According to r²SCAN, AlCaO6ScSi in #14 has an energy above the convex hull of 11 meV atom⁻¹, a cohesion energy of 6.59 eV atom⁻¹ and a D_calc of 3.35 g/cm^3. According to r²SCAN+rVV10 shifted to the HSE06 gap, C4H6CuN6Na2O4 in #13 has a refractive index at 589 nm at 46° to the c axis of 1.58, a refractive index n at 14° from [100] (λ = 589 nm) of 1.67 and a refractive index n_b at 589 nm of 2.02. According to EAM (force field), MoNi3Pt3 in #176 (remark: without LO-TO splitting) has a highest-frequency Γ mode without LO–TO splitting of 262 1/cm. According to r²SCAN, TbNi4Si in Cmmm has a V_zz(Si) of 2.68 ×10²¹ V/m² and an EFG asymmetry parameter η at the Si site of 0.09.